Computed values

With DFT (PBEsol), we obtain for Hf2ZrTiS8 (P-42m) a unit cell volume of 231.5 Å³ and a number of formula units Z of 1.
With r2SCAN+rVV10, we obtain for K₂Ge₂Te₃ (P2₁3) a cell volume V of 963.2 Å³ and a number of atoms in the cell of 28.
With DFT (PBEsol), we obtain for Ba₂OCl₂ (Cmmm) a volume of the conventional unit cell of 271.8 Å³ and a number of formula units Z of 2.
With DFT (PBE), we obtain for wurtzite CuI (P63mc) a unit cell volume (4 atoms) of 112.4 Å³.